Simulation summary

r2SCAN meta-GGA run on hexagonal Sc2NbB6 (P6/mmm) finished: unit cell volume (9 atoms) = 86.81 Å³
r2SCAN+rVV10 run on Fe3Ni3Sb4 (C2/m) finished: cell volume V (Z = 16) = 2643 Å³